Ca3SSe2 [Immm]
functional: r2SCAN
polycrystalline transverse sound velocity: 3.346 km/s
θD from the mean sound velocity: 375.8 K

In2SnMoO8 [Cmmm]
functional: PBEsol
polycrystalline transverse sound velocity: 3.321 km/s
θD from the mean sound velocity: 479.0 K

Hg2ZnCd3Se6 [P1]
functional: Stillinger-Weber (force field)
polycrystalline transverse sound velocity: 2.015 km/s
θD from the mean sound velocity: 223.2 K

Ti3VC4 [Pm-3m]
functional: r2SCAN
polycrystalline transverse sound velocity: 6.233 km/s
θD from the mean sound velocity: 957.2 K